Simulation summary

Formula & Symmetry & Case & Theory & Remark & Result \\
\hline
Li4CdN2 & #12 & (0001) plane strained biaxially by -1.2% & LDA & - & hole mass (harmonic mean over directions) 1.166 m_e; energy relative to the unstrained cell 1.580 meV/atom; mean in-plane stress, positive in tension -2.029 GPa \\
V2WNb2 & #166 & - & GGA-PBEsol & - & lowest optical phonon at the zone centre (negative if imaginary) 154.8 cm⁻¹; resistivity from phonons at 300 K (in the basal plane) 22.87 μΩ cm; resistivity from phonons at 300 K (along c) 21.35 μΩ cm; electron-phonon coupling constant λ 0.822; electrons' mean free path at 300 K 3.019 nm \\
Pt3Si & #140 & - & HISS & - & density of states within about 0.4 eV of the Fermi level 0.218 states/eV per atom; highest zone-centre vibration of the computed cell 408.4 cm⁻¹ \\
CaNbSi2O7 & C2 & at 600 K & r²SCAN & - & lattice thermal conductivity within one 100 nm grain (a) 2.4 W/(m K); lattice thermal conductivity within one 100 nm grain (b) 1.7 W/(m K); lattice thermal conductivity within one 100 nm grain (c) 2.3 W/(m K) \\
PbZn4Te3Se2 & #12 & - & r²SCAN+SOC & - & density of states within about 0.2 eV of the Fermi level 0.113 states/eV per atom \\
Sc3Ni8Rh & #160 & - & r²SCAN & - & shear modulus 79.8 GPa; Young's modulus 206 GPa; Poisson ratio 0.29; density 7.55 g/cm³; hydrostatic bulk modulus 167 GPa; universal anisotropy index 0.12 \\
MnCoZn4 & #123 & uniaxial strain ∥ [100]: -3%, transverse dimensions constant & vdW-DF2 & - & density of states within about 0.2 eV of the Fermi level 0.547 states/eV per atom; largest spin moment on one atom 2.395 μB \\
NiCu5Al2 & #55 & - & r²SCAN & - & unscreened plasma energy of free electrons 6.74 eV; least unscreened plasma energy over polarisations 6.39 eV; lowest plasmon 17.90 eV; plasmonic quality −ε1/ε2 at 633 nm 0.94; sunlight absorbed by an opaque piece 28 %; daylight through a 10 nm film 39 % \\
Ba2PdAg3Sn4 & #115 & - & r²SCAN & - & interband ε2 (3 eV) 8.6; interband ε2 (5 eV) 5.4 \\
Ba3MgSe4 & #221 & - & WC & doubtful: it includes the strain energy of another functional's geometry & formation energy -1.68 eV per atom \\
Ru(0001) (P63/mmc) on top of CdSnP2(110) (I-42d) & - & - & r²SCAN+rVV10 & this method failed a lab check: work of separation & work of separation 2.91 J/m² \\
indium sulfide (In2S3) & #36 & - & r²SCAN+rVV10 & - & isochoric specific heat at 298 K 0.350 J/(g K) \\
Fdd2 Sr3P4(010) on P-3m1 BaMg2P2(0001) & - & - & r²SCAN+rVV10 with HSE06 band edges & - & valence offset (film less substrate) 0.186 eV; conduction offset (film less substrate) -0.0701 eV \\
MnAu2F8 & #14 & - & r²SCAN+U shifted to the HSE06 gap & - & calculated onset above band gap 0.02 eV; onset of direct absorption at 10 per μm 2.89 eV; direct absorption at 589 nm 0.00 per μm; efficiency of an ideal solar cell 0.5 μm thick by direct absorption 8.8 % \\
NaMnScF6 & P42nm & - & HSE & - & calculated band gap 5.87 eV \\
PuSe2I2 & #2 & - & r²SCAN+rVV10 & - & electron mass (at 2° from [1−10]) 14 m_e; electron mass (at 2° from [110]) 31 m_e \\
SnGeS3 & #14 & vacant Sn site, at the defect's most favorable μ limit & r²SCAN+rVV10 with HSE06 band edges & further charges may be stable & formation energy with Fermi level in mid gap 0.18 eV \\
C12H13NO2 & #4 & - & HSE & - & calculated least direct gap 5.31 eV; calculated band gap with spin-orbit coupling 5.31 eV \\
La2Pt3Ga4Sn & P-4m2 & - & r²SCAN & - & formation energy -0.96 eV per atom \\
CoIr2 & #164 & - & r²SCAN & - & electrons per atom (filled shells, Co 3d) 7.6; band centre from the Fermi level (filled shells, Co 3d) -2.71 eV; electrons per atom (filled shells, Ir 5d) 7.9; band centre from the Fermi level (filled shells, Ir 5d) -3.78 eV \\
Mn2Pd5Ga & #55 & - & r²SCAN & - & site moments (Mn) 4.18 μB; site moments (Ga) -0.04 μB \\
hexagonal La2O3 & P-3m1 & F on O's site next to Zr on La's site & PBE0 & - & transition level above valence band (+2/+1) 5.02 eV; transition level above valence band (+1/0) 5.05 eV \\
tetragonal pentamolybdenum trisilicide(110) surface & #140 & 2 Si termination above 2 Mo and, on the other side, 2 Mo termination above Si & r²SCAN & - & mean surface energy 2.53 J/m²; mean tensile surface stress averaged over directions 3.2 N/m \\
Bi3InTa4O16 & #1 & - & r²SCAN & - & electron mass (at 6° from a) 1.5 m_e; electron mass (at 3° from the normal to the ac plane) 2.1 m_e; electron mass (at 7° from c) 3.1 m_e \\